HSE gives the Pt₂Si/Si junction with (001) planes parallel to the interface on both sides (remark: an idealized interface; the same calculation in r2SCAN failed its lab check) a barrier height for electrons (Φ_B,n) of 0.29 eV and a valence-band Schottky barrier of 0.86 eV. r2SCAN with HSE06 band edges gives ScCu/Ga₂AsP(001) (remark: this method failed its lab check) an n-type barrier height of 0.73 eV and a p-type barrier height of 1.08 eV.